According to DFT (r2SCAN), Ni5Rh2Ir [I4/mmm] has a convex hull distance ΔE_hull of 44 meV/atom, a cohesion energy of 5.12 eV per atom, a density of states at the Fermi level of 1.21 per eV per atom, a bare electronic specific heat coefficient γ of 22.80 mJ/(mol K²), a mass per unit volume of 11.89 g/cm^3 and a formation energy per atom including spin-orbit coupling of 0.026 eV per atom.
According to DFT-PBEsol, α-quartz SiO2 (at 3 GPa) has a lowest optical-branch frequency at the BZ center (negative for an imaginary mode) of 134.8 cm⁻¹, an orientation-averaged linear thermal expansion coefficient αL(300 K) of 8.323 ppm/K, a linear thermal expansion coefficient perpendicular to the c axis at 300 K of 9.836 ppm/K, a c-axis coefficient of thermal expansion (CTE) at 300 K of 5.297 ppm/K, a macroscopic Grüneisen parameter at 300 K of 0.569 and a heat capacity Cp at 300 K of 44.76 J/(mol K). When SiO2 (alpha, P3121) at ambient pressure is measured, the heat capacity is 44.43 J/(mol K) (298 K). When SiO2 (low quartz, P3121) at ambient pressure is measured, the linear thermal expansion coefficient is 14.6 10⁻⁶/K (polycrystal, 273 to 683 K). When SiO2 (quartz, P3121) at ambient pressure is measured, the linear thermal expansion coefficient is 14.3 10⁻⁶/K (in the basal plane, 298 K) and the Grüneisen parameter is 0.68. When SiO2 (α-quartz, P3121) at ambient pressure is measured, the linear thermal expansion coefficient is 7.97 10⁻⁶/K (single crystal, along c).
At the r2SCAN+rVV10 level, Al2O3-ZrO2-Lu2O3 glass (molar ratio 46.5:45:8.5) (remark: a learned potential made the glass) shows a lattice vibrational entropy at 300 K of 1.92 k_B per atom and a ZPVE of 80.2 meV/atom.
According to DFT (r2SCAN), FePd8Al2 [Immm] has a convex hull distance ΔE_hull of 37 meV/atom, a cohesion energy of 4.55 eV per atom, a density of states at the Fermi level of 0.43 per eV per atom, a bare electronic specific heat coefficient γ of 11.1 mJ/(mol K²) and a mass per unit volume of 9.82 g/cm^3.
At the r2SCAN+rVV10 level, Li2O-SiO2-B2O3-Al2O3 glass (molar ratio 26.9:46.2:20.8:6.2) (remark: a learned potential made the glass) shows a lattice vibrational entropy at 300 K of 1.73 k_B per atom and a ZPVE of 103 meV/atom.
According to PBEsol+DMFT, HfNbAg [P4/nmm] has a Sommerfeld parameter γ of 5.760 mJ/(mol K²).
At the r2SCAN+rVV10 level, KTl2IrCl8 [P2/m] shows a convex hull distance ΔE_hull of 97 meV/atom, a cohesion energy of 3.09 eV per atom, a density of states at the Fermi level of 0.44 per eV per atom, a bare electronic specific heat coefficient γ of 12.5 mJ/(mol K²), a mass per unit volume of 4.74 g/cm^3 and a formation energy per atom including spin-orbit coupling of -1.094 eV per atom.
At the DFT (r2SCAN) level, Yb5Ir3 [P4/ncc] shows a convex hull distance ΔE_hull of 0.0 meV/atom, a cohesion energy of 4.60 eV per atom, a density of states at the Fermi level of 2.55 per eV per atom, a bare electronic specific heat coefficient γ of 48.08 mJ/(mol K²), a mass per unit volume of 13.29 g/cm^3 and a formation energy per atom including spin-orbit coupling of -0.694 eV per atom.
According to DFT (r2SCAN), NiCu3 [Fm-3m] has a convex hull distance ΔE_hull of 60 meV/atom, a cohesion energy of 4.02 eV per atom, a density of states at the Fermi level of 0.42 per eV per atom, a bare electronic specific heat coefficient γ of 3.92 mJ/(mol K²) and a mass per unit volume of 9.27 g/cm^3.
At the DFT (r2SCAN) level, Ca2ZrSi4O12 [P2_1/m] shows a phonon entropy at 50 K of 19 J/(mol K), a phonon entropy at 100 K of 78 J/(mol K), a phonon entropy at 200 K of 209 J/(mol K), a phonon entropy at 298 K of 321 J/(mol K), a phonon entropy at 600 K of 580 J/(mol K) and a phonon entropy at 1000 K of 802 J/(mol K).
According to DFT (r2SCAN), Ba2Rh2Sn3 [C2/m] has a convex hull distance ΔE_hull of 89 meV/atom, a cohesion energy of 4.16 eV per atom, a density of states at the Fermi level of 0.43 per eV per atom, a bare electronic specific heat coefficient γ of 7.07 mJ/(mol K²), a mass per unit volume of 7.46 g/cm^3 and a formation energy per atom including spin-orbit coupling of -0.625 eV per atom.
According to DFT (r2SCAN), Ag3Sb has a relative formation volume of -6.73 %, an energy of formation ΔEf of 16.92 kJ/mol and an energy above the convex hull of competing phases of 16.8 kJ/mol.
At the DFT (r2SCAN) level, La2Rh4PdSb3 [P-4m2] shows a convex hull distance ΔE_hull of 19 meV/atom, a cohesion energy of 5.00 eV per atom, a density of states at the Fermi level of 0.55 per eV per atom, a bare electronic specific heat coefficient γ of 12.9 mJ/(mol K²), a mass per unit volume of 9.20 g/cm^3 and a formation energy per atom including spin-orbit coupling of -0.858 eV per atom.
At the PBEsol+DMFT level, Mo2CrNiN [P4/mmm] shows a Sommerfeld parameter γ of 16.990 mJ/(mol K²).
According to DFT (r2SCAN), GaBiO4 [Cmmm] has an orientation-averaged linear thermal expansion coefficient αL(300 K) of 5.042 ppm/K, a macroscopic Grüneisen parameter at 300 K of 0.992, a heat capacity Cp at 300 K of 115.98 J/(mol K) and a S_298.15 of 119.04 J/(mol K).
At the DFT (r2SCAN) level, Na6ZnS4 [P63mc] shows a phonon entropy at 50 K of 31 J/(mol K), a phonon entropy at 100 K of 113 J/(mol K), a phonon entropy at 200 K of 257 J/(mol K), a phonon entropy at 298 K of 358 J/(mol K), a phonon entropy at 600 K of 542 J/(mol K) and a phonon entropy at 1000 K of 681 J/(mol K).